monoclinic Ti2CrMnO8 in Cm by r2SCAN → volume of the conventional unit cell 272.4 Å³, number of formula units Z 2
Pb4MgSe4Te in R3m by GFN1-xTB (tight binding) → volume of the unit cell (hexagonal axes, 30 atoms) 762.5 Å³
orthorhombic Li6AsBi in Amm2 by PBEsol → unit cell volume 290.2 Å³, number of atoms in the cell 16, volume per atom 18.14 Å³
hexagonal ZrIrGe in P-6m2 by rSCAN → conventional cell volume (Z = 1) 50.17 Å³
tetragonal Sr2ZrMnO6 in P4/mmm by CHGNet 0.3.0 (machine-learned potential) → volume of the unit cell (10 atoms) 133.3 Å³
monoclinic ordered NiGe0.5Si0.5 in P2_1/m by r2SCAN → unit cell volume 100.8 Å³, number of atoms in the cell 8
perovskite lanthanum scandium oxide by PBEsol → conventional cell volume (Z = 4) 262.1 Å³
tetragonal SrNiSn2Si in I4mm by HSE06 → conventional cell volume (Z = 2) 217.6 Å³
orthorhombic Sr2NiF6 in Pbca by r²SCAN+U+rVV10 → cell volume (36 atoms) 478.1 Å³, volume per atom 13.28 Å³
NaAgSe in Cmme by TM (remark: doubtful: it relaxed to a cell whose proportions differ from the given one's by over 8%) → unit-cell volume 314.9 Å³, number of formula units Z 4, volume per atom 26.24 Å³
monoclinic Ti2Ag3 in C2/m by r2SCAN → cell volume (10 atoms) 171.8 Å³, volume per atom 17.18 Å³
trigonal GeSiC in P3m1 by PET-MAD-S 1.6 (machine-learned potential) → unit cell volume (Z = 2) 97.10 Å³
monoclinic HfZrSe4 in P2_1/c by PET-MAD-S 1.6 (machine-learned potential) → conventional cell volume 304.4 Å³, number of formula units Z 2
orthorhombic La3NiIr2 in Pnma by PBEsol → unit cell volume (Z = 4) 550.3 Å³, volume per atom 22.93 Å³
NaCl-type aluminum monophosphide by PBE → unit-cell volume (Z = 4) 130.8 Å³
In6PN5 in P31m by GFN1-xTB (tight binding) → volume of the conventional unit cell 224.8 Å³, number of formula units Z 1
monoclinic ordered Pb4Se2.5S0.5 in C2/m by PBEsol → cell volume (28 atoms) 793.6 Å³
orthorhombic CoPt3O6 in Cmmm by HSE06 (remark: not the ground state) → unit cell volume 220.6 Å³, number of formula units Z 2, volume per atom 11.03 Å³
Ge3Si7C2 in Cm by r2SCAN → conventional cell volume 407.7 Å³, number of atoms in the cell 24
SbAs2P in Pm by r²SCAN+rVV10 → unit-cell volume (Z = 1) 95.36 Å³
YbCoH3 in Pm-3m by r2SCAN → volume of the unit cell (5 atoms) 43.10 Å³
BaCaZn2Ag2 in P-3m1 by HSE06 → conventional cell volume 158.9 Å³, number of formula units Z 1
trigonal Mg18Zn18TeSe17S18 in P3m1 by r²SCANh → unit cell volume 1649 Å³, number of formula units Z 1
cubic NbO2 (niobium(IV) oxide) in Pa-3 by rVV10 → volume of the unit cell 133.4 Å³, number of atoms in the cell 12